Simulation summary

Crystal  Space group  Case  Functional  Transition level above valence band (+1/0) [eV]  Transition level below conduction band (+1/0) [eV]
ordered Mg0.25Cd0.75S  P-43m  aluminum substituting for magnesium  HSE06  2.65  0.04